First-principles data

Q: What does PET-OMat-S (machine-learned potential) give for La2 Li1 Ni1 Sn4 (space group Amm2)?
A: The unit cell volume (Z = 2) is 393.3 Å³.

Q: What does DFT-LDA give for Au1 Ca2 O6 Y1 (space group Fm-3m)?
A: The cell volume V (40 atoms) is 526.7 Å³ and the volume per atom is 13.17 Å³.